DFT results

Q: What does PET-OMat-S (machine-learned potential) give for InScY2N4 (Pmm2)?
A: The unit cell volume is 108.3 Å³, the number of formula units Z is 1 and the volume per atom is 13.54 Å³.

Task: estimate the DFT-r2SCAN result for PtIrFeV (Pmmm).
Answer: unit cell volume 55.00 Å³ and number of atoms in the cell 4

Task: estimate the PET-OMat-S (machine-learned potential) result for Mg4CsP3 (P4/mmm).
Answer: unit cell volume 205.0 Å³ and number of atoms in the cell 8

Task: estimate the DFT-r2SCAN result for Al4IrRu2Ni (R-3m).
Answer: unit cell volume (hexagonal axes, Z = 3) 309.1 Å³ and volume per atom 12.88 Å³

Q: What does rMS-RPBEl give for PbRhHfLi (F-43m)?
A: The unit cell volume (16 atoms) is 273.6 Å³.

Q: What does DFT-r2SCAN give for Re2Al (I4/mmm)?
A: The unit cell volume is 85.20 Å³, the number of atoms in the cell is 6 and the volume per atom is 14.20 Å³.

Q: What does r2SCAN+U give for Fe2RhO6B (Pm)?
A: The unit cell volume (Z = 2) is 210.2 Å³.

Q: What does DFT-r2SCAN give for PtPd2H2 (Cc)?
A: The unit cell volume (20 atoms) is 210.2 Å³ and the volume per atom is 10.51 Å³.